{"compound": "Ir₂Y₄Cl", "space_group": "R3̄m, rhombohedral", "method": "r2SCAN+D4", "unit cell volume (hexagonal axes, Z = 3) [Å³]": 556.1, "volume per atom [Å³]": 26.48}
{"compound": "Bi₆SrBa₃Se₁₃", "space_group": "P2₁/m, monoclinic", "method": "r2SCAN+rVV10", "unit cell volume (Z = 2) [Å³]": 1390, "volume per atom [Å³]": 30.21}